Simulation summary

formula  symmetry  case  method  adsorption energy of CO by HSE06+D4 [eV]
orthorhombic Nb4Se10W  Cmcm, orthorhombic  (001) face, slab: large  the study of adsorption in HSE06+D4 (starting from r2SCAN+rVV10's structures)  -0.13
hexagonal BaLiP  P63/mmc, hexagonal  (10-12) face, slab: large  the study of adsorption in HSE06+D4 (starting from r2SCAN's structures)  -0.89